First-principles data

formula; symmetry; functional; result
Ca₅PdAg₂; No. 55; DFT-r2SCAN; "interband imaginary permittivity ε″ at 0.5 eV 77; interband imaginary permittivity ε″ at 0.75 eV 50; interband imaginary permittivity ε″ at 1 eV 35; interband imaginary permittivity ε″ at 1.25 eV 23; interband imaginary permittivity ε″ at 1.5 eV 16; interband imaginary permittivity ε″ at 2 eV 7.0"
Sc₃Ir; No. 63; DFT-r2SCAN; "interband imaginary permittivity ε″ at 0.5 eV 60; interband imaginary permittivity ε″ at 0.75 eV 43; interband imaginary permittivity ε″ at 1 eV 38; interband imaginary permittivity ε″ at 1.25 eV 28; interband imaginary permittivity ε″ at 1.5 eV 23; interband imaginary permittivity ε″ at 2 eV 18"
La₂MnAl₃; No. 166; DFT-r2SCAN; "interband imaginary permittivity ε″ at 3 eV 13; interband imaginary permittivity ε″ at 5 eV 8.2"
Zr₄PtZn₃; No. 25; DFT-r2SCAN; "interband imaginary permittivity ε″ at 0.5 eV 89; interband imaginary permittivity ε″ at 0.75 eV 55; interband imaginary permittivity ε″ at 1 eV 37; interband imaginary permittivity ε″ at 1.25 eV 28; interband imaginary permittivity ε″ at 1.5 eV 21; interband imaginary permittivity ε″ at 2 eV 15"
Hf₄FeAl; No. 124; DFT-r2SCAN; "interband imaginary permittivity ε″ at 3 eV 13; interband imaginary permittivity ε″ at 5 eV 8.4"
YZn₃; No. 63; DFT-r2SCAN; "interband imaginary permittivity ε″ at 3 eV 14; interband imaginary permittivity ε″ at 5 eV 7.2"
CsAlSi; No. 129; r2SCAN+rVV10; "interband imaginary permittivity ε″ at 0.5 eV 0.45; interband imaginary permittivity ε″ at 0.75 eV 2.3; interband imaginary permittivity ε″ at 1 eV 6.8; interband imaginary permittivity ε″ at 1.25 eV 4.9; interband imaginary permittivity ε″ at 1.5 eV 3.2; interband imaginary permittivity ε″ at 2 eV 5.6"
SrAg6Ge2; P4/mmm; DFT-r2SCAN; "interband imaginary permittivity ε″ at 0.5 eV 37; interband imaginary permittivity ε″ at 0.75 eV 35; interband imaginary permittivity ε″ at 1 eV 31; interband imaginary permittivity ε″ at 1.25 eV 24; interband imaginary permittivity ε″ at 1.5 eV 19; interband imaginary permittivity ε″ at 2 eV 14"
YPd₇P₂; No. 139; DFT-r2SCAN; "interband imaginary permittivity ε″ at 3 eV 13; interband imaginary permittivity ε″ at 5 eV 9.1"
Ta₂AlB₆; No. 191; DFT-r2SCAN; "interband imaginary permittivity ε″ at 0.5 eV 56; interband imaginary permittivity ε″ at 0.75 eV 35; interband imaginary permittivity ε″ at 1 eV 33; interband imaginary permittivity ε″ at 1.25 eV 22; interband imaginary permittivity ε″ at 1.5 eV 22; interband imaginary permittivity ε″ at 2 eV 23"
Zr2AgC; Cmcm; DFT-r2SCAN; "interband imaginary permittivity ε″ at 0.5 eV 54; interband imaginary permittivity ε″ at 0.75 eV 34; interband imaginary permittivity ε″ at 1 eV 24; interband imaginary permittivity ε″ at 1.25 eV 26; interband imaginary permittivity ε″ at 1.5 eV 23; interband imaginary permittivity ε″ at 2 eV 17"
Ca₃La₃Pt₄; No. 38; DFT-r2SCAN; "interband imaginary permittivity ε″ at 0.5 eV 63; interband imaginary permittivity ε″ at 0.75 eV 44; interband imaginary permittivity ε″ at 1 eV 34; interband imaginary permittivity ε″ at 1.25 eV 28; interband imaginary permittivity ε″ at 1.5 eV 23; interband imaginary permittivity ε″ at 2 eV 9.5"
Ag2TeO4; C2/m; DFT-r2SCAN; "interband imaginary permittivity ε″ at 0.5 eV 0.00; interband imaginary permittivity ε″ at 0.75 eV 0.51; interband imaginary permittivity ε″ at 1 eV 1.3; interband imaginary permittivity ε″ at 1.25 eV 1.9; interband imaginary permittivity ε″ at 1.5 eV 1.9; interband imaginary permittivity ε″ at 2 eV 2.1"
MgCu₈Sn₃; No. 156; DFT-r2SCAN; "interband imaginary permittivity ε″ at 3 eV 12; interband imaginary permittivity ε″ at 5 eV 6.7"
Mn₂VAl; No. 123; DFT-r2SCAN; "interband imaginary permittivity ε″ at 3 eV 20; interband imaginary permittivity ε″ at 5 eV 9.2"
Ca₂NiIr₂; No. 71; DFT-r2SCAN; "interband imaginary permittivity ε″ at 0.5 eV 8.8; interband imaginary permittivity ε″ at 0.75 eV 16; interband imaginary permittivity ε″ at 1 eV 17; interband imaginary permittivity ε″ at 1.25 eV 16; interband imaginary permittivity ε″ at 1.5 eV 14; interband imaginary permittivity ε″ at 2 eV 12"
Pd₄AgGa; No. 65; DFT-r2SCAN; "interband imaginary permittivity ε″ at 3 eV 9.7; interband imaginary permittivity ε″ at 5 eV 5.5"
FeAl₃Si₂; No. 108; DFT-r2SCAN; "interband imaginary permittivity ε″ at 3 eV 30; interband imaginary permittivity ε″ at 5 eV 16"
Ti₂MoC₃; No. 62; DFT-r2SCAN; "interband imaginary permittivity ε″ at 3 eV 20; interband imaginary permittivity ε″ at 5 eV 11"
SrIrCu₂; No. 160; DFT-r2SCAN; "interband imaginary permittivity ε″ at 3 eV 9.1; interband imaginary permittivity ε″ at 5 eV 4.6"
Sc2CoZn3; R-3m; DFT-r2SCAN; "interband imaginary permittivity ε″ at 3 eV 11; interband imaginary permittivity ε″ at 5 eV 7.4"
SrNiRhAl₅; No. 44; DFT-r2SCAN; "interband imaginary permittivity ε″ at 3 eV 10; interband imaginary permittivity ε″ at 5 eV 6.5"
AgZnGa₂; No. 123; DFT-r2SCAN; "interband imaginary permittivity ε″ at 0.5 eV 88; interband imaginary permittivity ε″ at 0.75 eV 38; interband imaginary permittivity ε″ at 1 eV 40; interband imaginary permittivity ε″ at 1.25 eV 24; interband imaginary permittivity ε″ at 1.5 eV 17; interband imaginary permittivity ε″ at 2 eV 18"
ZrNiP₂; No. 62; DFT-r2SCAN; "interband imaginary permittivity ε″ at 3 eV 15; interband imaginary permittivity ε″ at 5 eV 12"